DFT results

At the r²SCAN level, rhombohedral Zn7Sc6 in R-3m shows a unit cell volume (hexagonal axes) of 706.7 Å³ and a number of atoms in the cell of 39. According to HSE12s, monoclinic BiTe2 in C2/m has a unit cell volume of 432.8 Å³ and a number of atoms in the cell of 12. According to r²SCAN, monoclinic AgPd8Mg2 in C2/m has a unit cell volume of 337.3 Å³ and a number of atoms in the cell of 22. According to AM05, rhombohedral ordered Mg0.4Zn0.6S in R3m has a unit cell volume (hexagonal axes) of 635.4 Å³ and a number of atoms in the cell of 30. According to r²SCAN, orthorhombic CoFeHf6 in Amm2 has a unit cell volume of 307.8 Å³ and a number of atoms in the cell of 16. At the MACE-MPA-0+D3(BJ) (machine-learned potential) level, orthorhombic Al2Ga4P3Sb3 in Pmm2 shows a unit cell volume of 288.3 Å³ and a number of atoms in the cell of 12. At the GGA-PBEsol level, cubic Li2Mg in Fd-3m shows a unit cell volume (Z = 8) of 471.7 Å³. At the rSCAN level, cubic GaTlMg2 in F-43m shows a unit cell volume (16 atoms) of 362.0 Å³.